Computed values

When ZrPt2Cu in Pmmn is calculated with Meep, on r2SCAN, the photomask dense-line image contrast is 92.6 % and the mask's best-focus shift between two pitches is 8.9 nm.